Compound; Symmetry; Functional; Remark; Result
silicon tetrabromide; C2/c, #15; DFT (LDA); -; "conventional cell volume 546.4 Å³; number of formula units Z 4"
ordered InCl0.5Br0.5; P4/mmm, #123; DFT (PBE); -; unit cell volume (4 atoms) 121.2 Å³
MoWN; R3m, #160; DFT (LDA); -; "cell volume V (hexagonal axes, 9 atoms) 105.4 Å³; volume per atom 11.72 Å³"
Al3InP3Sb; Pmm2; hybrid DFT (HSE06); -; "unit cell volume 189.9 Å³; number of formula units Z 1"
H4CoO2Br2; C2/m, #12; MACE-MPA-0 (machine-learned potential); doubtful: the cells may differ in a second way, such as a distortion that only some of them made, so their differences needn't come from the stated change; "volume of the conventional unit cell 288.7 Å³; number of atoms in the cell 18"
Heusler TiRu2Al; Fm-3m; MS2; -; "unit cell volume (Z = 4) 221.5 Å³; volume per atom 13.84 Å³"
S3O4Cl4; P1, #1; rev-vdW-DF2; -; "volume of the conventional unit cell 255.0 Å³; number of formula units Z 1; volume per atom 23.18 Å³"
ZnMg3S3Se; Pm, #6; DFT (r2SCAN); -; "conventional cell volume 181.3 Å³; number of atoms in the cell 8"
Ga2NiZr6; P-62m, #189; PET-OMat-S (machine-learned potential); -; cell volume (9 atoms) 179.9 Å³
ordered Nb0.5Ta0.5W; Immm, #71; PET-OMat-S (machine-learned potential); -; "unit cell volume 136.6 Å³; number of atoms in the cell 8"
SnBaN2; P4/nmm, #129; r2SCANh; -; volume of the unit cell (8 atoms) 141.8 Å³
CdAu2GeTe2S2; C2; r2SCAN+rVV10; -; "volume of the conventional unit cell 416.8 Å³; number of atoms in the cell 16"
Sn2Fe2Ag4Se7S; Pm, #6; DFT (PBEsol); -; "volume of the unit cell 397.1 Å³; number of formula units Z 1; volume per atom 24.82 Å³"
BAlAs2; P3m1, #156; DFT (PBEsol); -; "cell volume V 72.12 Å³; number of atoms in the cell 4; volume per atom 18.03 Å³"
BiPd2AsBr2; P21, #4; DFT (PBE); -; "volume of the conventional unit cell (Z = 2) 309.5 Å³; volume per atom 25.79 Å³"
OsFeBaO6; P312, #149; r2SCAN+U; -; "volume of the unit cell 133.8 Å³; number of atoms in the cell 9"
Ga4TeS3H4; P1, #1; PET-OMat-S+D3(BJ) (machine-learned potential); -; volume of the unit cell (12 atoms) 239.8 Å³
Ta2NbC3; Immm; DFT (r2SCAN); -; "volume of the unit cell 133.9 Å³; number of formula units Z 2; volume per atom 11.16 Å³"
CoPdS2; P-6m2; hybrid DFT (HSE06); -; "conventional cell volume 60.55 Å³; number of formula units Z 1; volume per atom 15.14 Å³"
W3Al2N6; P63/mcm, #193; DFT (r2SCAN); -; cell volume (Z = 2) 213.8 Å³
half-Heusler SnPtTi; -; DFT (PBEsol); -; "unit cell volume 233.1 Å³; number of formula units Z 4"
CuLaS2; P3m1, #156; r2SCAN+D3(BJ); -; "volume of the conventional unit cell (Z = 1) 89.34 Å³; volume per atom 22.34 Å³"
Gd5Si3; P63/mcm; vdW-DF-cx; -; "cell volume 394.9 Å³; number of formula units Z 2; volume per atom 24.68 Å³"
RhPd2Se6; C2/m, #12; r2SCAN+rVV10; -; "volume of the conventional unit cell 385.9 Å³; number of atoms in the cell 18; volume per atom 21.44 Å³"